First-principles data

compound; symmetry; functional; unscreened plasma energy of free electrons [eV]; lowest plasmon [eV]; plasmonic quality −ε1/ε2 at 633 nm; sunlight absorbed by an opaque piece [%]; daylight through a 10 nm film [%]; mean interband ε2 from 800 to 2500 nm
Hf₆AuSn; Pm3̄, no. 200; r²SCAN; 2.39; 16.07; 0.55; 35; 21; 56